{"compound": "BaNbVO6", "space_group": "P3", "method": "DFT (r2SCAN)", "electrons per atom (filled shells, O 2p)": 4.9, "band centre from the valence band top (filled shells, O 2p) [eV]": -1.96}
{"compound": "HfNiIrPt", "space_group": "Pmmm", "method": "DFT (r2SCAN)", "electrons per atom (filled shells, Pt 5d)": 8.9, "band centre from the Fermi level (filled shells, Pt 5d) [eV]": -4.05}
{"compound": "CuScTe2", "space_group": "P3m1", "method": "r2SCAN+rVV10", "electrons per atom (filled shells, Cu 3d)": 9.8, "band centre from the valence band top (filled shells, Cu 3d) [eV]": -2.90, "electrons per atom (filled shells, Sc 3d)": 1.7, "band centre from the valence band top (filled shells, Sc 3d) [eV]": -2.80, "electrons per atom (filled shells, Te 5s)": 1.8, "band centre from the valence band top (filled shells, Te 5s) [eV]": -11.76}
{"compound": "Ba2PaIrO6", "space_group": "Fm-3m", "method": "DFT (r2SCAN)", "electrons per atom (filled shells, Ba 5p)": 5.9, "band centre from the valence band top (filled shells, Ba 5p) [eV]": -12.98, "electrons per atom (filled shells, Pa 6d)": 1.7, "band centre from the valence band top (filled shells, Pa 6d) [eV]": -4.87, "electrons per atom (filled shells, Pa 5f)": 1.6, "band centre from the valence band top (filled shells, Pa 5f) [eV]": -3.63}
{"compound": "Rb2Rh2US6", "space_group": "C2/m", "method": "DFT (r2SCAN)", "electrons per atom (filled shells, Rb 4p)": 6.0, "band centre from the valence band top (filled shells, Rb 4p) [eV]": -12.16, "electrons per atom (filled shells, Rh 4d)": 7.8, "band centre from the valence band top (filled shells, Rh 4d) [eV]": -3.08, "electrons per atom (filled shells, U 6d)": 2.4, "electrons per atom (filled shells, U 5f)": 3.0}
{"compound": "Ti5Sn3O", "space_group": "P63/mcm", "method": "DFT (r2SCAN)", "electrons per atom (filled shells, Ti 3d)": 2.9, "band centre from the Fermi level (filled shells, Ti 3d) [eV]": -1.69, "electrons per atom (filled shells, Sn 5s)": 1.4, "band centre from the Fermi level (filled shells, Sn 5s) [eV]": -8.24, "electrons per atom (filled shells, Sn 5p)": 3.1, "band centre from the Fermi level (filled shells, Sn 5p) [eV]": -3.13}
{"compound": "La2Pt6SiSb", "space_group": "Pmmn", "method": "DFT (r2SCAN)", "electrons per atom (filled shells, La 5d)": 1.9, "band centre from the Fermi level (filled shells, La 5d) [eV]": -3.18, "electrons per atom (filled shells, La 4f)": 0.2, "band centre from the Fermi level (filled shells, La 4f) [eV]": -2.47, "electrons per atom (filled shells, Pt 5d)": 9.0, "band centre from the Fermi level (filled shells, Pt 5d) [eV]": -3.50}
{"compound": "LaIr2Sn2", "space_group": "I4/mmm", "method": "DFT (r2SCAN)", "electrons per atom (filled shells, Sn 5s)": 1.3, "band centre from the Fermi level (filled shells, Sn 5s) [eV]": -8.15, "electrons per atom (filled shells, Sn 5p)": 2.6, "band centre from the Fermi level (filled shells, Sn 5p) [eV]": -3.68}
{"compound": "Rb3MoBr6", "space_group": "P21/c", "method": "r2SCAN+U+rVV10", "electrons per atom (filled shells, Rb 4p)": 6.0, "band centre from the valence band top (filled shells, Rb 4p) [eV]": -9.35, "electrons per atom (filled shells, Mo 4d)": 4.6, "band centre from the valence band top (filled shells, Mo 4d) [eV]": -2.25, "electrons per atom (filled shells, Br 4p)": 5.6, "band centre from the valence band top (filled shells, Br 4p) [eV]": -1.36}
{"compound": "RbSb(PO4)2", "space_group": "P-3", "method": "DFT (r2SCAN)", "electrons per atom (filled shells, Rb 4p)": 6.0, "band centre from the valence band top (filled shells, Rb 4p) [eV]": -7.56, "electrons per atom (filled shells, Sb 5s)": 0.7, "band centre from the valence band top (filled shells, Sb 5s) [eV]": -10.12, "electrons per atom (filled shells, Sb 5p)": 1.1, "band centre from the valence band top (filled shells, Sb 5p) [eV]": -6.89}
{"compound": "MnPd4In", "space_group": "C2/m", "method": "DFT (r2SCAN)", "electrons per atom (filled shells, Mn 3d)": 5.4, "band centre from the Fermi level (filled shells, Mn 3d) [eV]": -3.19, "electrons per atom (filled shells, Pd 4d)": 9.4, "band centre from the Fermi level (filled shells, Pd 4d) [eV]": -2.72, "electrons per atom (filled shells, In 5s)": 1.1, "band centre from the Fermi level (filled shells, In 5s) [eV]": -6.46}
{"compound": "Pr6Fe13Ag", "space_group": "I4/mcm", "method": "DFT (r2SCAN)", "electrons per atom (filled shells, Pr 5d)": 2.5, "band centre from the Fermi level (filled shells, Pr 5d) [eV]": -1.41, "electrons per atom (filled shells, Fe 3d)": 6.7, "band centre from the Fermi level (filled shells, Fe 3d) [eV]": -2.54, "electrons per atom (filled shells, Ag 4d)": 9.7, "band centre from the Fermi level (filled shells, Ag 4d) [eV]": -5.01}
{"compound": "WMo2Se2S4", "space_group": "P3m1", "method": "r2SCAN+rVV10", "electrons per atom (filled shells, S 3p)": 4.3, "band centre from the valence band top (filled shells, S 3p) [eV]": -4.06}
{"compound": "bismuth zirconate", "space_group": "P2_1", "method": "DFT (r2SCAN)", "electrons per atom (filled shells, O 2p)": 5.0, "band centre from the valence band top (filled shells, O 2p) [eV]": -2.26}
{"compound": "NASICON-type TlTi2(PO4)3", "method": "DFT (r2SCAN)", "electrons per atom (filled shells, Tl 6s)": 2.0, "band centre from the valence band top (filled shells, Tl 6s) [eV]": -1.80, "electrons per atom (filled shells, Tl 6p)": 0.4, "band centre from the valence band top (filled shells, Tl 6p) [eV]": -3.14, "electrons per atom (filled shells, Ti 3d)": 1.9, "band centre from the valence band top (filled shells, Ti 3d) [eV]": -4.07}
{"compound": "Li2FeTeO6", "space_group": "P1", "method": "r2SCAN+U", "electrons per atom (filled shells, O 2p)": 5.1, "band centre from the valence band top (filled shells, O 2p) [eV]": -2.34}